Computed values

## Li4HgS3 (Amm2)
HSEsol results
magnetic moment: 0.00 μB per formula unit

## Cd2FeO3Cl (P4/nmm)
SCAN results
remark: another spin order may be lower
total magnetic moment per formula unit: 4.78 μB